Simulation summary

film of NbS on AlN(0001) | r²SCAN | interface energy 1.24 J/m^2